Simulation summary

r²SCAN predicts that barium tellurite (space group #11) has an energy separation ΔE to the next valence band of 0.00 eV.
r²SCAN predicts that Ac₂ErO₆Tb (space group #14) has an energy separation ΔE to the next valence band of 0.00 eV.
r2SCAN+rVV10 gives Br₅Li₂Tl₃ (space group #71) an energy separation ΔE to the next valence band of 0.07 eV.
r²SCAN gives warwickite BMgO₄Sc an energy separation ΔE to the next valence band of 0.00 eV.
r²SCAN gives Al₃LaO₇Sr (space group #35) an energy separation ΔE to the next valence band of 0.00 eV.
r²SCAN predicts that CaSeO4 (space group P6422) has an energy separation ΔE to the next valence band of 0.10 eV.
r²SCAN predicts that RbVO(P2O7) (space group P21/c) has an energy separation ΔE to the next valence band of 0.00 eV.
r²SCAN gives MgAs4 (space group P41212) an energy separation ΔE to the next valence band of 0.02 eV.